Computed values

Crystal; Symmetry; Case; Theory; Remark; Magnetic moment [Bohr magnetons per atom]; experimental value
monoclinic Ti3SnO8; P2/m; -; r2SCAN meta-GGA; -; 0.00; -
monoclinic La(CN2)Cl; P21/m; -; r²SCAN+rVV10; -; 0.00; -
orthorhombic Sr3La3Ge4; Amm2; -; r2SCAN meta-GGA; -; 0.00; -
Rb6MgBr8; Fm-3m; -; r2SCAN meta-GGA; -; 0.00; -
monoclinic Tl2AcPuS4; P2/m; -; r²SCAN+rVV10; -; 0.62; -
orthorhombic LiCuPdO4; Imma; -; r2SCAN meta-GGA; -; 0.00; -
α-Mn2SiO4; -; -; r²SCAN+U; -; 0.00; -
orthorhombic Rb2FeSnBr6; Immm; -; r²SCAN+U+rVV10; -; 0.00; -
monoclinic Sr2FeReO6; C2/m; -; r²SCAN+U; -; 0.30; Sr2FeReO6 (double perovskite, I4/m): saturation moment per atom 0.26 μB (4.2 K, at 5 T)
Heusler YPd2Sn; -; -; DFT (PBEsol); -; 0.00; -
LiCaAlBi2; P2/m; -; HSE06 hybrid DFT; -; 0.00; -
monoclinic Ti6NbMn2; C2/m; -; r2SCAN meta-GGA; -; 0.00; -
orthorhombic MgFeF4; Cmmm; -; r²SCAN+U; -; 0.00; -
orthorhombic TcBr3; Pmmn; -; r²SCAN+rVV10; -; 0.00; -
cubic Co3InN; Pm-3m; fixed Co3PdN cell; M06-SX; -; 0.60; -
tetragonal Ir3Co; I4/mmm; -; AM05; -; 0.31; -
keatite (SiO2); P43212; -; r²SCAN+rVV10; -; 0.00; -
orthorhombic Sc2FeB6; Pbam; -; r2SCAN meta-GGA; -; 0.00; -
rhombohedral LaCrO3; R-3c; ε_biax = +3% in the (10-10) plane; HSE06 hybrid DFT; -; 0.00; -
rhombohedral Ta6Au7C4; R3m; -; r2SCAN meta-GGA; -; 0.00; -
cubic ordered Mg0.25Cd0.75S; P-43m; -; HSEsol; -; 0.00; -
orthorhombic Cu3InO6; Cmmm; -; r²SCAN+U; -; 0.00; -
tetragonal RuNbO4; I41md; -; r2SCAN meta-GGA; -; 0.17; -
Mg3In6Te8; P-3m1; -; r²SCAN+rVV10; -; 0.00; -
Ti7Zn2In3; Fmmm; -; r2SCAN meta-GGA; -; 0.00; -
rhombohedral BaSr6Ca8; R-3; -; r2SCAN meta-GGA; -; 0.00; -
orthorhombic Co2Si; Pnma; -; r2SCAN meta-GGA; -; 0.51; -
tetragonal TaCo2Ru; P4/mmm; -; r2SCAN meta-GGA; -; 0.00; -
tetragonal YTiCu; P4/nmm; fixed YScCu cell; HSE06 hybrid DFT; -; 0.18; -
CrHf7Zr8O32; I-42m; -; r2SCAN meta-GGA; the magnetic order is undecided; 0.04; -
1T-NbTe2; P-3m1; -; vdW-DF-cx; -; 0.00; -
cubic Ca3PbTe4; Pm-3m; -; r²SCAN+rVV10; -; 0.00; -